Simulation summary

Crystal	Symmetry	Theory	Modulus of rigidity (G) [GPa]	Young's modulus E [GPa]
orthorhombic V₆Si₅	#72	DFT-PBEsol	128	317